Computed values

- RhHgCd (P4/mmm): r2SCAN meta-GGA unit cell volume (Z = 2) 125.9 Å³
- ZrPdAgAl (#216): r2SCAN meta-GGA unit-cell volume 275.2 Å³, number of atoms in the cell 16
- Sr2NbWO5N (#47): rev-vdW-DF2 unit cell volume (10 atoms) 128.8 Å³
- TaFePtPd (I-4m2): PET-OMat-S (machine-learned potential) unit cell volume (8 atoms) 119.5 Å³
- PdNi4 (#87): SevenNet-l3i5 (machine-learned potential) volume of the unit cell 118.4 Å³, number of atoms in the cell 10
- Sc4InB2S (#187): LAK unit cell volume (8 atoms) 150.1 Å³, volume per atom 18.76 Å³
- MgSO3·5H2O (P1): r2SCAN meta-GGA conventional cell volume 170.4 Å³, number of atoms in the cell 20, volume per atom 8.520 Å³
- Sn4GeTe4Se (R3m): r2SCAN meta-GGA unit cell volume (hexagonal axes) 927.3 Å³, number of formula units Z 3
- MgCo2Ge (#123): DFT (PBEsol) unit cell volume 47.84 Å³, number of atoms in the cell 4
- Mg5S2Te3 (#119): r2SCAN meta-GGA volume of the unit cell 575.6 Å³, number of atoms in the cell 20
- ZnCo7B16O32 (#5): r2SCAN+U cell volume V 884.8 Å³, number of formula units Z 2
- MnRh2In (P4/mmm): DFT (PBEsol) unit cell volume (4 atoms) 59.17 Å³
- BeAlSiO4(OH) (#14): rVV10 conventional cell volume 321.8 Å³, number of formula units Z 4, volume per atom 8.940 Å³
- RaCuBS3 (C2/m): r2SCAN meta-GGA unit cell volume (24 atoms) 575.5 Å³, volume per atom 23.98 Å³
- LaAu2Si2 (#139): PET-OMat-S (machine-learned potential) unit cell volume (10 atoms) 204.4 Å³
- ScRh2Zn (#225): r2SCAN meta-GGA volume of the unit cell (Z = 4) 236.6 Å³
- Hf2GeSiO8 (I-4m2): DFT (PBEsol) unit cell volume 268.6 Å³, number of formula units Z 2, volume per atom 11.19 Å³
- CoAuTl2Al2 (R-3m): SevenNet-l3i5 (machine-learned potential) cell volume V (hexagonal axes) 376.4 Å³, number of atoms in the cell 18
- SrNbO2N (#46): r2SCANh volume of the conventional unit cell 261.4 Å³, number of atoms in the cell 20
- MoGeP (#129): PET-MAD-S 1.6 (machine-learned potential) unit cell volume (6 atoms) 90.03 Å³
- Pt3Al (Pm-3m): MACE-MPA-0 (machine-learned potential) cell volume 60.38 Å³, number of formula units Z 1, volume per atom 15.09 Å³
- h-BN: rev-vdW-DF2 unit cell volume 35.50 Å³, number of formula units Z 2
- polar orthorhombic HfO2 (#29): PET-OMat-S (machine-learned potential) volume of the conventional unit cell (Z = 4) 135.0 Å³
- Na2SbO(OH)5 (#2): r2SCAN meta-GGA cell volume 262.6 Å³, number of atoms in the cell 28, volume per atom 9.380 Å³
- Ge3S2Se4 (#164): r2SCAN+D3(BJ) conventional cell volume (9 atoms) 195.6 Å³
- CaCuP (#194): MACE-MPA-0 (machine-learned potential) unit-cell volume (Z = 2) 110.9 Å³
- CdZnS2 (P4/mmm): r2SCAN meta-GGA volume of the conventional unit cell 73.71 Å³, number of formula units Z 1, volume per atom 18.43 Å³
- Ca2Co3As4 (P4mm): mBEEF conventional cell volume 154.7 Å³, number of atoms in the cell 9
- Pb2MgTeO6 (#12): r2SCAN meta-GGA unit-cell volume (Z = 2) 255.6 Å³
- Ba2SrLu4O9 (R3): r2SCAN meta-GGA volume of the conventional unit cell (hexagonal axes) 759.4 Å³, number of formula units Z 3
- GaMoO3 (#155): r2SCAN+U+rVV10 volume of the conventional unit cell (hexagonal axes) 643.2 Å³, number of formula units Z 12, volume per atom 10.72 Å³
- SrCaAgMg (P21/m): DFT (PBEsol) cell volume V 245.5 Å³, number of formula units Z 2